Simulation summary

DFT (PBEsol) predicts that rhombohedral lanthanum aluminum oxide (#167) has a unit cell volume (hexagonal axes) of 324.9 Å³ and a number of atoms in the cell of 30. SevenNet-0 (machine-learned potential) gives LaNiSiN (#129) a unit cell volume (8 atoms) of 122.5 Å³ and a volume per atom of 15.31 Å³. r2SCAN meta-GGA gives Sr2Pd3AuSb4 (#115) a unit cell volume (Z = 1) of 239.4 Å³. DFT (PBEsol) predicts that WRuO4 (P-421m) has a unit cell volume of 128.4 Å³ and a number of atoms in the cell of 12. r2SCAN meta-GGA gives EuCoSiN (P4/nmm) a unit cell volume (Z = 2) of 114.8 Å³. DFT (PBEsol) predicts that Co3IrAl4 (#229) has a unit cell volume (16 atoms) of 190.6 Å³ and a volume per atom of 11.91 Å³. DFT (PBEsol) gives Th4Ni3Rh (#11) a unit cell volume (16 atoms) of 336.3 Å³. r2SCAN meta-GGA gives MnPd6Cu5 (Cmmm) a unit cell volume of 323.5 Å³ and a number of atoms in the cell of 24. N12 predicts that Ca2CdAsBi (#36) has a unit cell volume of 546.9 Å³ and a number of formula units Z of 4. revPBE gives cuprite dicopper oxide a unit cell volume of 82.23 Å³ and a number of atoms in the cell of 6. PET-OMat-S (machine-learned potential) predicts that CaZn2Pd3 (P6/mmm) has a unit cell volume of 109.5 Å³ and a number of formula units Z of 1. DFT (PBEsol) predicts that Hg3Zn2S5 (#8) has a unit cell volume (20 atoms) of 454.9 Å³. r2SCAN meta-GGA gives V2MoO8 (#35) a unit cell volume of 286.0 Å³, a number of atoms in the cell of 22 and a volume per atom of 13.00 Å³. PET-OMAD-S (machine-learned potential) predicts that Rh4Ni3PtGe4 (#215) has a unit cell volume (Z = 1) of 174.2 Å³. PET-OMat-S (machine-learned potential) predicts that zirconium orthosilicate (ZrSiO4) (#44) has a unit cell volume (Z = 4) of 583.0 Å³. r2SCAN+rVV10 predicts that Cs2CeO3 (Cmc21) has a unit cell volume (Z = 4) of 562.8 Å³. vdW-DF3-opt2 predicts that CsAsO3 (#148) has a unit cell volume (hexagonal axes, 30 atoms) of 561.9 Å³. MS2 predicts that Cd5SSe2Te2 (#44) has a unit cell volume (20 atoms) of 604.2 Å³ and a volume per atom of 30.21 Å³. PET-MAD-S 1.6 (machine-learned potential) gives YScInN3 (#44) a unit cell volume (12 atoms) of 154.7 Å³. r2SCAN+rVV10 predicts that TlICl (C2/c) has a unit cell volume (Z = 8) of 880.8 Å³ and a volume per atom of 36.70 Å³. r2SCAN meta-GGA gives Nb2TaN3 (#187) a unit cell volume of 130.2 Å³ and a number of formula units Z of 2. r2SCAN meta-GGA predicts that Bi4O7 (#2) has a unit cell volume of 343.8 Å³ and a number of formula units Z of 2. DFT (PBEsol) gives Ti3Mg2 (R-3m) a unit cell volume (hexagonal axes) of 273.9 Å³ and a number of atoms in the cell of 15. HSE06 hybrid DFT predicts that LiSrSF (#129) has a unit cell volume of 140.3 Å³ and a number of atoms in the cell of 8. r2SCAN+rVV10 predicts that NiAs-type nickel bismuthide has a unit cell volume (Z = 2) of 75.76 Å³. r2SCAN+rVV10 predicts that La4O4Se3 (Amm2) has a unit cell volume of 459.8 Å³ and a number of formula units Z of 2. BLYP predicts that spinel disodium tungstate has a unit cell volume (56 atoms) of 808.1 Å³ and a volume per atom of 14.43 Å³. MS-B86bl predicts that Hf2ZrCr3N6 (#189) has a unit cell volume (12 atoms) of 120.7 Å³ and a volume per atom of 10.05 Å³. BLYP gives Li2MgZnBi2 (P-4m2) a unit cell volume of 161.0 Å³ and a number of formula units Z of 1. r2SCAN meta-GGA predicts that La3N2S (P-3m1) has a unit cell volume (Z = 1) of 124.5 Å³. HSE06 hybrid DFT predicts that Sr3Sc4O9 (#146) has a unit cell volume (hexagonal axes, Z = 3) of 659.8 Å³ and a volume per atom of 13.75 Å³. r2SCAN+rVV10 predicts that In2CdF4 (#139) has a unit cell volume (14 atoms) of 226.3 Å³.